First-principles data

* tetragonal SnAlGaMgN4 (space group P-421c): DFT (r2SCAN) net moment 0.00 μB/atom
* monoclinic V2Li3F8 (space group P21/c): r2SCAN+U net moment 0.38 μB/atom
* L12 PtFe3, (110) biaxial strain, ε = +2.4%: hybrid DFT (HSE06) net moment 2.45 μB/atom; vs experiment: unstrained PtFe3 (Cu3Au type, Pm-3m): saturation moment per atom = 2.24 μB (0 K, ordered state)
* tetragonal Pd2CoAgAs2 (space group P-4m2): DFT (r2SCAN) net moment 0.26 μB/atom
* V8WGe (space group C2/m): DFT (r2SCAN) net moment 0.00 μB/atom
* triclinic EuK2Si4O10 (space group P-1): DFT (r2SCAN) net moment 0.00 μB/atom
* triclinic NaO2F2 (space group P-1): r2SCAN+rVV10 net moment 0.00 μB/atom
* Ba5Cr3O12F (space group P63): r2SCAN+U net moment 0.14 μB/atom
* orthorhombic IrCr2MnO8 (space group Cmmm): r2SCAN+U net moment 0.50 μB/atom
* CuTiO2(SeO3) (space group P21/c): r2SCAN+rVV10 net moment 0.00 μB/atom
* hexagonal Al3RuHf3Ge2 (space group P-62m): DFT (r2SCAN) net moment 0.03 μB/atom
* trigonal SnNiTeO6 (space group P-31c): r2SCAN+U net moment 0.00 μB/atom